According to r2SCAN, Mg4Au5Sn intermetallic (space group P4/mmm) has an energy above hull (E_hull) of 50 meV atom⁻¹, an atomization energy per atom of 3.20 eV/atom, a DOS(E_F) of 0.27 per eV per atom, a Sommerfeld constant without mass enhancement of 6.3 mJ/(mol K²), a density ρ of 10.89 g/cm³ and an E_form (SOC) of -0.480 eV/atom.